crystal, space group, case, theory, result
La8SiTe4S3, "R-3m, #166", -, r2SCAN+rVV10, theoretical band gap with spin-orbit coupling 0.00 eV
NaCuPaSe4, "P2_1/m, #11", -, r2SCAN meta-GGA, theoretical band gap with spin-orbit coupling 0.00 eV
ScxY1−xVO4 (x = 0.875), "I4_1/amd, #141", random solid solution, HSE06 hybrid DFT, theoretical band gap with spin-orbit coupling 4.19 eV; theoretical gap bowing 0.15 eV
BaBi2F11, Ibam, -, HSE06 hybrid DFT, theoretical band gap with spin-orbit coupling 0.00 eV
Ta3VB8, "P6/mmm, #191", -, r2SCAN meta-GGA, theoretical band gap with spin-orbit coupling 0.00 eV
Ti2FeNiPt2Ga2, "P-4m2, #115", -, r2SCAN meta-GGA, theoretical band gap with spin-orbit coupling 0.00 eV
Ca2PdPt3Sb4, "P-4m2, #115", -, HSE06 hybrid DFT, theoretical band gap with spin-orbit coupling 0.00 eV
YbPu(PO4)2, C2, -, r2SCAN meta-GGA, theoretical band gap with spin-orbit coupling 0.00 eV